Within DFT (r2SCAN), Al2Pd3Y [P63/mmc, hexagonal] is found to have an interband imaginary permittivity ε″ at 3 eV of 6.2 and an interband imaginary permittivity ε″ at 5 eV of 7.1.

Within DFT (r2SCAN), Al5Ti [P6322, hexagonal] is found to have an interband imaginary permittivity ε″ at 3 eV of 28 and an interband imaginary permittivity ε″ at 5 eV of 7.6.

Within r²SCAN+rVV10, LaCa2Se3 [Immm, orthorhombic] is found to have an interband imaginary permittivity ε″ at 3 eV of 0.46 and an interband imaginary permittivity ε″ at 5 eV of 7.1.

Bi2Au2Ag3 [C2/m, monoclinic] was studied in DFT (r2SCAN), where its interband imaginary permittivity ε″ at 3 eV equals 12 and its interband imaginary permittivity ε″ at 5 eV equals 5.1.

InAg2Ca2 [C2/c, monoclinic] was studied in DFT (r2SCAN), where its interband imaginary permittivity ε″ at 0.5 eV equals 69, its interband imaginary permittivity ε″ at 0.75 eV equals 54, its interband imaginary permittivity ε″ at 1 eV equals 40, its interband imaginary permittivity ε″ at 1.25 eV equals 29, its interband imaginary permittivity ε″ at 1.5 eV equals 22 and its interband imaginary permittivity ε″ at 2 eV equals 11.

Ba3Pt2Ag4 [C2/m] was studied in DFT (r2SCAN), where its interband imaginary permittivity ε″ at 0.5 eV equals 32, its interband imaginary permittivity ε″ at 0.75 eV equals 12, its interband imaginary permittivity ε″ at 1 eV equals 12, its interband imaginary permittivity ε″ at 1.25 eV equals 16, its interband imaginary permittivity ε″ at 1.5 eV equals 15 and its interband imaginary permittivity ε″ at 2 eV equals 11.

Zn9Cu2La [I41/amd, tetragonal] was studied in DFT (r2SCAN), where its interband imaginary permittivity ε″ at 3 eV equals 13 and its interband imaginary permittivity ε″ at 5 eV equals 6.3.

Sc2Ni5GaB2 [P4/mbm] was studied in DFT (r2SCAN), where its interband imaginary permittivity ε″ at 3 eV equals 13 and its interband imaginary permittivity ε″ at 5 eV equals 9.9.